Simulation summary

According to LDA, orthorhombic SnO (tin monoxide) (Pca2_1, orthorhombic) has a volume of the conventional unit cell of 139.4 Å³ and a number of formula units Z of 4.

At the EAM (force field) level, cubic CoPtNi6 (Fm-3m, cubic) shows a volume of the conventional unit cell (32 atoms) of 356.1 Å³.

According to PBE+D3, ZnSiN2 (P-6m2) has a volume of the conventional unit cell of 46.75 Å³, a number of formula units Z of 1 and a volume per atom of 11.69 Å³.

According to r2SCAN+rVV10, cubic Cs2KGaCl6 (Fm-3m, cubic) has a volume of the conventional unit cell (Z = 4) of 1190 Å³.

According to PBEsol, Na3BO3 (P21/c) has a volume of the conventional unit cell (Z = 4) of 335.4 Å³.

According to SevenNet-0 (machine-learned potential), rhombohedral Pb2F3Cl (R3m, rhombohedral) has a volume of the conventional unit cell (hexagonal axes) of 391.2 Å³ and a number of formula units Z of 3.

At the r2SCAN+D3(BJ)-ATM level, TiPd2Cd (P4/mmm) shows a volume of the conventional unit cell (Z = 1) of 65.22 Å³ and a volume per atom of 16.30 Å³.

According to SevenNet-0 (machine-learned potential), D019 Ni3Sn has a volume of the conventional unit cell (8 atoms) of 103.2 Å³ and a volume per atom of 12.91 Å³.